First-principles data

Formula, Space group, Method, Elastic constant (C46) [GPa]
CuZnF4, C2/c, r²SCAN, -5.3